r2SCAN predicts that CaIn2ZrO6 [R3] has an electron Fröhlich parameter αe of 1.48, an Eb (electron polaron) of 110 meV, a polaron mass for electrons of 0.53 m_0 and a mean longitudinal optical phonon energy of 73 meV.

r2SCAN predicts that Cu2Nb8O21 [C2/m, No. 12] has an electron Fröhlich parameter αe of 2.17, an Eb (electron polaron) of 158 meV and a mean longitudinal optical phonon energy of 71 meV.

r2SCAN predicts that monoclinic RbTaO3 [C2/m] has an electron Fröhlich parameter αe of 7.35 and a mean longitudinal optical phonon energy of 63 meV.

r2SCAN predicts that LiP5 [Pna21, No. 33] has an electron Fröhlich parameter αe of 0.603, an Eb (electron polaron) of 13 meV, a polaron mass for electrons of 0.45 m_0, a Fröhlich α (holes) of 0.696, a hole polaron binding energy of 15 meV and a hole polaron effective mass of 0.68 m_0.

r2SCAN+rVV10 and r2SCAN gives CaGa2Te4 [Cccm, No. 66] an electron Fröhlich parameter αe of 0.521, an Eb (electron polaron) of 12 meV, a polaron mass for electrons of 0.25 m_0, a Fröhlich α (holes) of 0.756, a hole polaron binding energy of 17 meV and a hole polaron effective mass of 0.55 m_0.

r2SCAN gives silver hexafluoroarsenate(V) (AgAsF6) [P-31c, No. 163] an electron Fröhlich parameter αe of 4.28, an Eb (electron polaron) of 145 meV, a polaron mass for electrons of 1.7 m_0, a Fröhlich α (holes) of 23.2 and a mean longitudinal optical phonon energy of 32 meV.

r2SCAN gives barium aluminum niobate (Ba2AlNbO6) [Fm-3m, No. 225] an electron Fröhlich parameter αe of 3.12, an Eb (electron polaron) of 259 meV, a polaron mass for electrons of 2.9 m_0, a Fröhlich α (holes) of 3.30, a hole polaron binding energy of 274 meV and a hole polaron effective mass of 3.9 m_0.

r2SCAN gives Mg2HgS3 [Fdd2, No. 43] an electron Fröhlich parameter αe of 1.12, an Eb (electron polaron) of 36 meV, a polaron mass for electrons of 0.32 m_0, a Fröhlich α (holes) of 2.52 and a hole polaron binding energy of 83 meV.

r2SCAN+rVV10 and r2SCAN gives Sc2Te5O13 [P-1] an electron Fröhlich parameter αe of 3.08, an Eb (electron polaron) of 193 meV, a polaron mass for electrons of 3.1 m_0 and a mean longitudinal optical phonon energy of 60 meV.

r2SCAN predicts that Zn2GeSiN4 [I-4, No. 82] has an electron Fröhlich parameter αe of 0.581, an Eb (electron polaron) of 52 meV, a polaron mass for electrons of 0.30 m_0 and a mean longitudinal optical phonon energy of 89 meV.

r2SCAN predicts that Pr(SO4)Cl [P21/c] has an electron Fröhlich parameter αe of 5.24, an Eb (electron polaron) of 229 meV, a polaron mass for electrons of 6.5 m_0, a Fröhlich α (holes) of 7.12 and a mean longitudinal optical phonon energy of 40 meV.

r2SCAN+rVV10 and r2SCAN predicts that C6H6Li2O6 [C2/m, No. 12] has an electron Fröhlich parameter αe of 4.03, an Eb (electron polaron) of 295 meV, a Fröhlich α (holes) of 7.26 and a mean longitudinal optical phonon energy of 68 meV.